Simulation summary

At the rVV10 level, trigonal GeBiTe3 in P-31m, #162 shows a unit-cell volume (Z = 2) of 349.0 Å³. According to PET-MAD-S 1.6+D3(BJ) (machine-learned potential), zinc-blende copper(I) iodide has a unit-cell volume of 212.8 Å³ and a number of atoms in the cell of 8. According to MACE-MPA-0 (machine-learned potential), monoclinic Al6N2P3Sb in Pm, #6 has a unit-cell volume (12 atoms) of 211.9 Å³ and a volume per atom of 17.66 Å³. According to GGA-PBEsol, orthorhombic Sn2SiGeSe8 in Imm2, #44 has a unit-cell volume of 594.9 Å³ and a number of formula units Z of 2. At the r²SCAN level, rhombohedral Mg2NdSbO6 in R-3, #148 shows a unit-cell volume (hexagonal axes, Z = 3) of 396.6 Å³. According to GGA-PBE, In2Au3Sb5 in R3m has a unit-cell volume (hexagonal axes) of 995.2 Å³, a number of atoms in the cell of 30 and a volume per atom of 33.17 Å³. At the r²SCAN level, scheelite-type yttrium orthovanadate shows a unit-cell volume (Z = 4) of 283.2 Å³. According to N12, hexagonal Pd2RuLa3Mg3 in P-62m, #189 has a unit-cell volume (Z = 1) of 207.9 Å³. At the GGA-PBEsol level, Ni6Al5Ga in Cmmm shows a unit-cell volume of 281.7 Å³ and a number of atoms in the cell of 24. According to r²SCAN, rhombohedral Mg3PbCs4I12 in R-3m, #166 has a unit-cell volume (hexagonal axes) of 2651 Å³ and a number of formula units Z of 3. According to MACE-MPA-0 (machine-learned potential), TaVC in P-3m1 has a unit-cell volume (Z = 2) of 74.97 Å³ and a volume per atom of 12.50 Å³. At the vdW-DF-cx level, trigonal VScI6 in P-31m, #162 shows a unit-cell volume (Z = 1) of 284.7 Å³ and a volume per atom of 35.59 Å³. At the r²SCAN+U level, cubic Mn2Tl2O7 in Fd-3m, #227 shows a unit-cell volume (88 atoms) of 975.9 Å³ and a volume per atom of 11.09 Å³. According to r²SCAN+rVV10, monoclinic NaSbSe2 in Pc, #7 has a unit-cell volume (8 atoms) of 217.8 Å³. At the PET-OMat-S (machine-learned potential) level, monoclinic Pt2ZnSi2 in C2/m, #12 shows a unit-cell volume of 163.9 Å³ and a number of formula units Z of 2. According to r²SCAN, paracelsian (barium aluminosilicate) has a unit-cell volume of 748.8 Å³, a number of formula units Z of 4 and a volume per atom of 14.40 Å³.